| crystal | symmetry | functional | conventional cell volume [Å³] | number of atoms in the cell |
|---|---|---|---|---|
| AlMn2Zn | P4/mmm | GGA-PBEsol | 50.93 | 4 |